DFT results

| compound | symmetry | theory | result |
|---|---|---|---|
| orthorhombic CrBiGeO₅ | P2₁2₁2₁, #19 | r2SCAN+U+rVV10 | volume of the unit cell (Z = 4) 372.2 Å³ |
| orthorhombic NiLa₂CaO₆ | Cmc2₁, #36 | r2SCAN+U | volume of the unit cell 610.4 Å³; number of atoms in the cell 40 |
| monoclinic Co₃Cs₂F₁₂ | C2/m, #12 | r2SCAN+U | volume of the unit cell 569.8 Å³; number of atoms in the cell 34; volume per atom 16.76 Å³ |
| tetragonal BiSrRb | P4/nmm, #129 | PET-OMat-S (machine-learned potential) | volume of the unit cell 295.0 Å³; number of formula units Z 2 |